{"formula": "tetragonal CaNi2Si2", "sg": "I4/mmm", "xc": "DFT-PBEsol", "cell volume V [Å³]": 148.9, "number of formula units Z": 2}